DFT results

[DFT (r2SCAN)] Ba5InGa2 (space group #140): minimum Ga–Ga interatomic distance = 2.48 Å, shortest Ba–Ga bond length = 3.57 Å, shortest Ba–In bond length = 3.76 Å